Q: What does r²SCAN+U give for Fe10O11 in P-1?
A: The net moment is 0.0 μB/atom.

Task: estimate the r²SCAN+rVV10 result for RbCeAuS3 in No. 63.
Answer: energy above hull 5 meV/atom, cohesive energy 4.51 eV/atom, density 5.59 g/cm³ and formation energy with spin-orbit coupling -1.478 eV/atom

Q: What does r²SCAN+SOC give for electrons in IrBr3 in No. 12?
A: The Seebeck coefficient at 600 K (doping 1e+18 per cm³) is -778 μV/K, the Seebeck coefficient at 600 K (doping 1e+19 per cm³) is -579 μV/K, the Seebeck coefficient at 600 K (doping 1e+20 per cm³) is -383 μV/K and the Seebeck coefficient at 600 K (doping 1e+21 per cm³) is -196 μV/K.

Task: estimate the DFT-r2SCAN result for La3Ge2Si in Cmcm.
Answer: largest atomic moment 0.15 μB, magnetisation 0.00 T, size of the spin polarisation at Fermi level 0.00 % and lead of parallel spins over the best other order -11 meV per magnetic atom

Task: estimate the r²SCAN+rVV10 result for C11H10N2O3 in No. 11.
Answer: electrons per atom (filled shells, N 2p) 2.7 and band centre from the valence band top (filled shells, N 2p) -6.07 eV

Q: What does DFT-r2SCAN give for Mg6AuIn2 in P-62m?
A: The calculated band gap is 0.0 eV.

Q: What does r²SCAN, against HSE06's band edges give for the Li_Be defect in HgBeSe2 in No. 122?
A: The defect's donor level, below the conduction-band bottom is 1.77 eV, the defect's deepest level, from the nearer band edge is 0.09 eV and the defect's acceptor level, above the valence-band top is 0.09 eV.

Task: estimate the r²SCAN+rVV10 result for Y3BiSb2 in Immm.
Answer: states at the Fermi level per eV per atom of its element (Y 4d) 0.14, states at the Fermi level per eV per atom of its element (Bi 6s) 0.00, states at the Fermi level per eV per atom of its element (Bi 6p) 0.094, states at the Fermi level per eV per atom of its element (Sb 5s) 0.00 and states at the Fermi level per eV per atom of its element (Sb 5p) 0.079

Task: estimate the DFT-HSE06 result for Cd vacancy in Cd2SiAs4 in Pnma (remark: further charges may be stable).
Answer: transition level above valence band (0/-1) 0.02 eV, transition level below conduction band (0/-1) 0.75 eV, transition level above valence band (-1/-2) 0.08 eV and transition level below conduction band (-1/-2) 0.69 eV

Q: What does DFT-PBEsol give for CaGeN in P4/nmm?
A: The energy of formation is -0.8 eV/atom.

Q: What does DFT-r2SCAN give for Sr2Zn2In in No. 65?
A: The states at the Fermi level per eV per atom of its element (Sr 4d) is 0.56, the states at the Fermi level per eV per atom of its element (Zn 3d) is 0.005, the states at the Fermi level per eV per atom of its element (In 5s) is 0.036 and the states at the Fermi level per eV per atom of its element (In 5p) is 0.64.

Q: What does r²SCAN+rVV10 give for BaCu3Te3 in P63/m?
A: The width of hyperbolic range is 0.00 eV and the mean interband ε2 from 800 to 2500 nm is 7.0.

Task: estimate the optB88-vdW result for Pt2AuAg8(001) surface in No. 12 (12.2 Å thick) (remark: doubtful: it includes the strain energy of another functional's geometry).
Answer: surface energy 1.5 J/m2

Q: What does DFT-r2SCAN give for BaCaMg in No. 107 ((110)-plane biaxial strain: -1%)?
A: The lowest optical phonon at the zone centre (negative if imaginary) is 87.95 cm⁻¹.

Task: estimate the DFT-r2SCAN result for Rh2PtSn2 in No. 36.
Answer: elastic constant (C11) 260 GPa, elastic constant (C12) 159 GPa, elastic constant (C13) 140 GPa, elastic constant (C22) 219 GPa, elastic constant (C23) 123 GPa and elastic constant (C33) 175 GPa

Task: estimate the r²SCAN+U shifted to the HSE06 gap result for BaY2NiO5 in No. 71.
Answer: onset of direct absorption at 1 per μm 4.59 eV, calculated onset above band gap 0.93 eV, onset of direct absorption at 10 per μm 5.07 eV, direct absorption at 589 nm 0.00 per μm and efficiency of an ideal solar cell 0.5 μm thick by direct absorption 0.0 %

Q: What does DFT-r2SCAN give for MgAg6 in No. 166?
A: The energy of formation is 0.0 eV/atom.

Task: estimate the r²SCAN+rVV10 with HSE06 band edges result for InGaP2(112) [P-4m2] [zincblende (110)] on top of La2Zr2O7(110) [Fd-3m].
Answer: valence offset (film less substrate) 2.80 eV and conduction offset (film less substrate) -0.96 eV

Task: estimate the DFT-r2SCAN result for Hf3SiO8 in I-42m (remark: without LO-TO splitting).
Answer: top optical phonon 856 cm-1

Task: estimate the MACE-MPA-0 (machine-learned potential) result for MgLuCu2 in Cmcm (remark: without LO-TO splitting).
Answer: top optical phonon 214 cm-1

Q: What does DFT-r2SCAN give for La4FeIn in Immm?
A: The nearest neighbours (Fe–Fe) is 2.34 Å, the nearest neighbours (La–Fe) is 2.82 Å, the nearest neighbours (La–La) is 3.24 Å and the nearest neighbours (La–In) is 3.52 Å.

Q: What does r²SCAN+rVV10 with HSE06 band edges give for the Te_Sb defect in Ba4TiSb4 in No. 137 (optimal growth conditions for forming the defect) (remark: further charges may be stable)?
A: The formation energy with Fermi level at valence band top (charge +1) is 0.12 eV and the formation energy with Fermi level at valence band top (charge 0) is 0.94 eV.

Task: estimate the DFT-r2SCAN result for NbW in No. 65.
Answer: volume 17 Å³/atom

Q: What does DFT-HSE06 give for the P_Si defect in CaMgSi in No. 62?
A: The transition level above valence band (+1/0) is 0.28 eV and the transition level below conduction band (+1/0) is 0.01 eV.

Q: What does DFT-r2SCAN give for Ba2Si3O8 in No. 14?
A: The rms displacement at 298 K (Ba, a) is 0.097 Å, the rms displacement at 298 K (Ba, b) is 0.098 Å, the rms displacement at 298 K (Ba, c) is 0.089 Å, the rms displacement at 298 K (Si, a) is 0.086 Å, the rms displacement at 298 K (Si, b) is 0.078 Å and the rms displacement at 298 K (Si, c) is 0.080 Å.

Task: estimate the DFT-r2SCAN result for Sc2TiO5(001) surface in No. 63 (10.0 Å thick).
Answer: surface energy 1.0 J/m2

Q: What does r²SCAN+U give for LiFeP2O7 in No. 4?
A: The net moment is 0.0 μB/atom.

Task: estimate the DFT-PBEsol result for VCo3S4 in No. 215 (fixed VCo3Se4 cell).
Answer: lowest optical phonon at the zone centre (negative if imaginary) 121.0 cm⁻¹

Task: estimate the DFT-r2SCAN result for GaO in No. 44 (absolute temperature 600 K).
Answer: cubic forces at classical thermal displacements percent of harmonic 24, four phonon percent of heat carrying phonons scattering 17 and tunnelling percent of conductivity 1

Task: estimate the DFT-HSE06 result for MnV5O12 in No. 5.
Answer: sizes of the largest moments within atomic spheres (Mn) 4.11 μB and sizes of the largest moments within atomic spheres (V) 1.90 μB

Task: estimate the DFT-r2SCAN result for WC-type NbN (absolute temperature 300 K).
Answer: frequency below which heat is carried (50%) 161 cm-1 and frequency below which heat is carried (90%) 257 cm-1

Q: What does DFT-r2SCAN give for Cu4Au5Zn in No. 123?
A: The mean interband ε2 from 800 to 2500 nm is 12.